{"compound": "Ag2La", "space_group": "Imma", "method": "r²SCAN", "L* (CIELAB colour)": 81, "colour parameter a*": 0.00, "CIELAB b*": 9, "CIELAB chroma C*": 9}
{"compound": "PtNa3Sb2", "space_group": "Immm", "method": "r2SCAN+rVV10", "L* (CIELAB colour)": 67, "colour parameter a*": -5, "CIELAB b*": -2, "CIELAB chroma C*": 5}
{"compound": "In4AgPdSr2", "space_group": "Amm2", "method": "r²SCAN", "L* (CIELAB colour)": 80, "colour parameter a*": -2, "CIELAB b*": 0.00, "CIELAB chroma C*": 2}
{"compound": "HfPt8", "space_group": "I4/mmm", "method": "r²SCAN", "L* (CIELAB colour)": 82, "colour parameter a*": 0.00, "CIELAB b*": 5, "CIELAB chroma C*": 5}